First-principles data

| Formula | Symmetry | Theory | Remark | Result |
|---|---|---|---|---|
| Ca2SnTe3 | P-3m1 | PBEsol | - | volume of the conventional unit cell (6 atoms) 188.5 Å³; volume per atom 31.42 Å³ |
| OsAl | P4/nmm | r2SCAN | - | volume of the conventional unit cell 55.44 Å³; number of atoms in the cell 4 |
| CaGa₂As₂ | R-3m | r2SCAN | - | volume of the conventional unit cell (hexagonal axes) 343.8 Å³; number of atoms in the cell 15 |
| TiRh₂Al | Fm-3m | PBEsol | - | volume of the conventional unit cell (16 atoms) 221.4 Å³ |
| Hg2STe | P3m1 | PBEsol | doubtful | volume of the conventional unit cell 119.9 Å³; number of formula units Z 1 |
| Hf₆MnZn₅ | Immm | PBEsol | - | volume of the conventional unit cell 406.9 Å³; number of atoms in the cell 24; volume per atom 16.96 Å³ |
| TmWO₃(PO₄) | P2₁ | r²SCAN+rVV10 | - | volume of the conventional unit cell (Z = 2) 258.8 Å³; volume per atom 12.94 Å³ |
| LiMnH₂F₆ | P1 | r²SCAN+rVV10 | - | volume of the conventional unit cell 101.8 Å³; number of atoms in the cell 10; volume per atom 10.18 Å³ |
| tantalum | Im-3m | LDA | - | volume of the conventional unit cell 34.18 Å³; number of atoms in the cell 2; volume per atom 17.09 Å³ |
| Hf3Zr2NbN6 | P3m1 | HSE06 | - | volume of the conventional unit cell 137.6 Å³; number of formula units Z 1 |
| Ca₃Pt₇Al₂ | R-3m | r2SCAN | - | volume of the conventional unit cell (hexagonal axes) 656.3 Å³; number of atoms in the cell 36; volume per atom 18.23 Å³ |
| ScAlN₂ | R-3m | MACE-MPA-0 (machine-learned potential) | - | volume of the conventional unit cell (hexagonal axes) 240.7 Å³; number of formula units Z 6 |